First-principles data

Q: What does r2SCAN give for orthorhombic AlIrO₄ (Cmmm)?
A: The Re ε_r at 633 nm wavelength is 6.2 and the imaginary part of the relative permittivity at 633 nm is 2.5.

Task: estimate the r2SCAN+rVV10 result for the PtTeSe/In2Se3-oct vdW heterojunction.
Answer: adhesion energy 14.89 meV/Å², d_interlayer 3.325 Å and interface dipole energy -0.047 eV

Task: estimate the r2SCAN+rVV10 result for TaRuSe4 (Pmn21).
Answer: d ln μ/d ln V of the magnetic moment μ 0.64 and hydrostatic bulk modulus 33.8 GPa

Q: What does r2SCAN give for Sc2AuSn (I4/mmm)?
A: The main component V_zz of the EFG tensor at Sn is -18.1 ×10²¹ V/m² and the (V_xx − V_yy)/V_zz at the Sn site is 0.00.